compound, symmetry, method, result
HfZrTi2Nb4Ge4, Amm2, PET-OMAD-S (machine-learned potential), unit cell volume (24 atoms) 417.0 Å³
CuMg4Zn4Be6AlTe16, I-4, DFT-r2SCAN, volume of the conventional unit cell (64 atoms) 1746 Å³; volume per atom 27.28 Å³
Ca4PSbI2, C2/m, PET-OMat-S (machine-learned potential), volume of the unit cell (16 atoms) 523.8 Å³
Br4Hg2O5Sb4, #14, DFT-r2SCAN, volume of the conventional unit cell 1559 Å³; number of atoms in the cell 60